r2SCAN run on HfAuAl in F-43m finished: volume per atom = 20.3 A^3/atom
LDA run on Ge5Si7 in Pmm2, B substituting for Si (site 3 of 7), 1 in 28 finished: calculated largest spacing between adjacent energy levels near the Fermi level = 0.263 eV, calculated occupied-unoccupied gap = 0.000 eV
r2SCAN run on LiWO3 in P-1 finished: K_0 = 99 GPa
r2SCAN run on Ca4Ti4GeSi3O20 in P1 finished: bulk modulus of elasticity = 124 GPa
PBEsol run on BaTeS3(001) surface in Pnma, thickness t = 5.5 Å finished: surface EA = 2.86 eV
LDA run on Rb2CdI3Cl in Immm, on the lattice of Rb2MgI3Cl finished: calculated band gap E_g = 1.85 eV
r2SCAN run on Ga3SiCN3 in Pm (remark: signs depend on the cell's orientation) finished: piezoelectric charge coefficient d31 = 0.0 pC/N, piezoelectric charge coefficient d32 = -0.4 pC/N, piezoelectric charge coefficient d33 = -0.1 pC/N, piezoelectric charge coefficient d35 = -2.3 pC/N
r2SCAN run on Sc2Sb in P4/nmm finished: real dielectric function ε_1(633 nm) = 2.4, imaginary part of the dielectric function at 633 nm = 12
HSE06 run on Ag5(BF4)2F4 in P-1 finished: calculated band gap E_g = 2.02 eV
r²SCAN+rVV10 run on CsSbS2 in P21/c, (010) surface, ending in S over Sb, from the bulk band edges finished: E_vac − E_VBM = 5.80 eV
r2SCAN run on CsEuF3 in Pm-3m finished: E_form = -3.58 eV per atom
r²SCAN+rVV10 run on AuInSb2 in P2/m finished: single-crystal elastic constant C44 = 18.0 GPa, single-crystal elastic constant C55 = 26.5 GPa, single-crystal elastic constant C66 = 35.8 GPa, single-crystal elastic constant C15 = -11.1 GPa, single-crystal elastic constant C25 = -22.5 GPa, single-crystal elastic constant C35 = 1.7 GPa
r2SCAN run on Ca3GeN3 in R-3 finished: Fröhlich polaron constant α of conduction electrons = 1.38, e⁻ polaron binding energy = 88 meV, polaron mass for electrons = 1.1 m0, Fröhlich coupling constant α for holes = 1.91, E_b (hole polaron) = 124 meV, polaron-renormalised hole mass = 2.2 m0
r²SCAN+rVV10 run on C13H14FNO6 in P-1 finished: ⟨q_Bader⟩(C) = 0.39 e, ⟨q_Bader⟩(H) = 0.06 e, ⟨q_Bader⟩(O) = -0.95 e, ⟨q_Bader⟩(N) = 0.36 e, ⟨q_Bader⟩(F) = -0.66 e
PBEsol run on Ta3Co2In3 in P-62m finished: lowest zone-center optical phonon frequency (negative if imaginary) = 82.85 cm^-1
r²SCAN+rVV10 run on R-3m PdCoO2(01-15) on Fm-3m Rh(111) finished: W_sep = 2.93 J m⁻², minimum interfacial distance = 2.12 angstrom, work function difference (PdCoO2 minus Rh) = -1.07 eV